Computed values

YSeO3F in P2_1/m by HSE06+BSE -> binding energy E_bind of the lowest momentum-direct exciton 1.566 eV, energy of the first bright exciton 4.148 eV, n_BSE(589 nm) 1.813
Sr2BiVO6 in Cmc21 by DFT-r2SCAN -> elastic tensor component C44 28.8 GPa, elastic tensor component C55 26.5 GPa, elastic tensor component C66 12.4 GPa
MgO(100) on a CaMg2As2(0001) substrate, coincidence cell 2 by r2SCAN+rVV10 -> work of interfacial separation 0.612 J/m², minimum distance across the interface d_min 2.09 Å, dipole potential step across the interface -1.08 eV
SnZrNb2S8 in P3m1, neutral S-on-Sn antisite, 48-atom cell by DFT (LDA) -> density of states N(E) averaged over approximately EF ± 0.4 eV 0.360 states/eV per atom
Pt13Ni3 in Amm2, neutral Pt vacancy (site 6 of 7), 32-atom cell by DFT-PBEsol -> density of states N(E) averaged over approximately EF ± 0.4 eV 1.507 states/eV per atom, spin polarization near the Fermi level -20.92 %, total magnetic moment per cell 10.22 Bohr magnetons, maximum local spin moment 0.878 Bohr magnetons
Mg2Pd6B in P4/mmm by DFT-r2SCAN -> absorptive part ε2 of the interband dielectric function averaged from 800 to 2500 nm 39
CaLaGaO4 in Pnma by DFT-r2SCAN -> K/μ 2.55, longitudinal speed of sound 6.04 km/s, S-wave velocity VS 3.06 km/s, Debye velocity 3.43 km/s, Debye temperature θD 410 K, κph,min 1.1 W/m-K
Fm-3m Al(111) on C2/m Lu2Si2O7(010), fit 3 by r2SCAN+rVV10 with HSE06 band edges (remark: this method failed a lab check: a barrier's change between two metals on one substrate) -> Schottky barrier height for electrons 1.60 eV, Schottky barrier height for holes 5.12 eV
Sr3V2H2O5 in Immm, (101) surface, ending in half a plane of Sr over H, Sr and O, from the bulk band edges by DFT-HSE06 -> surface electron affinity χ 0.33 eV
Li2MgZrSeS3 in Pm by PET-MAD-S 1.6 (machine-learned potential) -> cell volume per atom 18.6 Å^3/atom
Ba2ZnBi2 in Cmc21 by r2SCAN+rVV10 -> electron effective mass 0.11 m_e
L10 iron platinum, +3% uniaxial strain parallel to [100] by optB88-vdW -> softest optical mode frequency at q = 0 (negative if unstable) 150.7 cm-1
Ta4Ag3Al4C2 in R3m by DFT-r2SCAN -> net magnetic moment μ 0.00 μB/atom
Fm-3m Cu(111) on P21/c HfO2(10-1) by r2SCAN+rVV10 (remark: this method failed a lab check: work of separation) -> work of interfacial separation 1.14 J/m²
IrPt2PdSi4 in Pm, -0.8% uniaxial strain parallel to [001] by DFT-PBEsol -> cell volume per atom 14.6 Å^3/atom
V2W3 in P-1 by DFT-r2SCAN -> number of 3d electrons per vanadium atom in filled states 3.9, mean energy of the filled vanadium 3d states measured from the Fermi level -1.54 eV, number of 5d electrons per tungsten atom in filled states 5.0, mean energy of the filled tungsten 5d states measured from the Fermi level -2.49 eV
Zr7N8 in P-1 by DFT-r2SCAN -> cell volume per atom 12.7 Å^3/atom
ZrRuNiAl in F-43m by DFT-PBEsol (remark: without LO-TO splitting) -> highest-frequency Γ mode without LO–TO splitting 286 cm-1
Cmcm ScSi(010) on P-43m Cu3NbS4(110) by r2SCAN+rVV10 -> minimum distance across the interface d_min 2.32 Å, dipole potential step across the interface -3.28 eV
terbium thiophosphate in I4_1/acd by DFT-r2SCAN -> electron DOS mass mde 3.9 m_e, conduction band effective density of states Nc at room temperature 1.9e+20 cm^-3, energy distance from the lowest conduction band to the next 0.00 eV, hole effective mass mp* 1.6 m_e, valence band DOS mass 2.5 m_e, 300 K effective density of valence-band states NV 9.7e+19 cm^-3
In0.0625Al0.9375As0.0625P0.9375/In0.25Al0.625Ga0.125P on GaAs(001) by HSE06 + SOC -> electron barrier from the first layer into the second layer 0.201 eV, hole barrier from the first layer into the second layer -0.099 eV, computed Eg(first layer) 1.919 eV, computed Eg(second layer) 2.020 eV
YPt2Zn3 in P6/mmm by DFT-r2SCAN -> Y-4d N(EF) per eV per Y atom 0.97, Pt-5d N(EF) per eV per Pt atom 0.17, Zn-3d N(EF) per eV per Zn atom 0.013
MgNi2Ir in Cmmm by DFT-r2SCAN -> reflectivity for light of wavelength 450 nm 57 %, reflectivity for light of wavelength 550 nm 62 %, reflectivity for light of wavelength 633 nm 65 %, reflectivity for light of wavelength 650 nm 66 %
C7H12Ag3N3O6S in P-1 by r2SCAN+rVV10 shifted to the HSE06 gap -> refractive index for 589 nm light polarised at an angle of 52° to the a-axis 1.73, n(589 nm) at 12° from the b axis 1.95, refractive index for 589 nm light polarised at an angle of 38° to the a-axis 2.09
HfZr2TaN4 in P2/m by DFT-r2SCAN -> computed band-gap energy 0.00 eV
In4AlAs4Sb in R3m by DFT-r2SCAN (remark: doubtful: the gap is so narrow that the bands may be inverted) -> electron effective mass 0.02 m_e
AgPdCrO4 in Imma by r2SCAN+U -> elastic tensor component C44 55.1 GPa, elastic tensor component C55 40.2 GPa, elastic tensor component C66 28.6 GPa
Sr2AuZn4Ga3 in P-4m2 by DFT-r2SCAN -> computed band-gap energy 0.00 eV
Ba2MnS3 in Cmcm by r2SCAN+rVV10 shifted to the HSE06 gap -> long-wavelength limit of the optical refractive index n∞ 2.17, high-frequency dielectric constant ε∞ 4.70, refractive index at 589 nm 2.28, Δn (long-wavelength limit) 0.079, double refraction for 589 nm light 0.106, direct absorption edge (α = 1 μm⁻¹) 3.17 eV
CaCu4As2 in P4_2/mnm by DFT-r2SCAN -> ρλ along the worst axis 44.9 ×10⁻¹⁶ Ω m²
Cs2LiYF6 in Fm-3m by DFT-r2SCAN -> electric field gradient Vzz at Cs 0.00 ×10²¹ V/m², electric field gradient Vzz at Li 0.00 ×10²¹ V/m², electric field gradient Vzz at Y 0.00 ×10²¹ V/m², electric field gradient Vzz at F 2.16 ×10²¹ V/m², quadrupole asymmetry parameter for fluorine 0.00
Rb5CuP2 in R-3m by r2SCAN+rVV10 -> in-plane (ab) electron effective mass 0.27 m_e, c-axis electron effective mass 0.25 m_e